DFT results

MnFe2Co3 in P-3m1
functional: r2SCAN
net spin moment: 2.3 μ_B/atom